Calculated properties

According to DFT-r2SCAN, ordered Ba₀.₅Ca₀.₅Si [Amm2] has an energy above hull of 44 meV/atom, a cohesive energy of 3.89 eV/atom, a states at Fermi level of 0.30 per eV per atom, an unenhanced Sommerfeld coefficient of 1.42 mJ/(mol K²) and a density of 3.42 g/cm³. At the r2SCAN, harmonic, at constant volume level, ordered Ta₀.₅Nb₀.₅C [R3̄m] shows a harmonic heat capacity at 298 K by r2SCAN of 36.8 J/(mol K). At the r2SCAN+rVV10 level, Tl₃MnSb₂Se₆ [C2/m] shows an energy above hull of 15 meV/atom, a cohesive energy of 3.16 eV/atom, a states at Fermi level of 0.37 per eV per atom, an unenhanced Sommerfeld coefficient of 10.4 mJ/(mol K²), a density of 7.26 g/cm³ and a formation energy with spin-orbit coupling of -0.436 eV/atom. According to PET-MAD, harmonic, on a structure that the potential relaxed and DFT didn't, Ca₂LaGaS₅ [Pnma] has a ratio of the lowest phonon gap's upper edge to its lower (1 if there is no gap) by a learned potential of 1, a zero-point energy by a learned potential of 35.3 meV per atom and a vibrational entropy at 298 K by a learned potential of 279.0 J/(mol K). According to DFT-r2SCAN, Y₃Ga₂Si₃ [Cmcm] has an energy above hull of 74 meV/atom, a cohesive energy of 4.71 eV/atom, a states at Fermi level of 0.36 per eV per atom, an unenhanced Sommerfeld coefficient of 6.80 mJ/(mol K²) and a density of 4.98 g/cm³. At the DFT-r2SCAN level, BaLa2PdO5 [P4/mbm] shows a vibrational entropy (50 K) of 24.3 J/(mol K), a vibrational entropy (100 K) of 78.3 J/(mol K), a vibrational entropy (200 K) of 174.6 J/(mol K), a vibrational entropy (298 K) of 246.6 J/(mol K), a vibrational entropy (600 K) of 390.6 J/(mol K) and a vibrational entropy (1000 K) of 502.2 J/(mol K). At the PBEsol+DMFT level, Zr4MoN4 [I4/m] shows an electronic heat capacity coefficient γ of 5.958 mJ/(mol K²). At the DFT-r2SCAN level, Zr₅RuRh₂ [Pbam] shows an energy above hull of 80 meV/atom, a cohesive energy of 6.25 eV/atom, a states at Fermi level of 0.82 per eV per atom, an unenhanced Sommerfeld coefficient of 15.52 mJ/(mol K²) and a density of 8.47 g/cm³.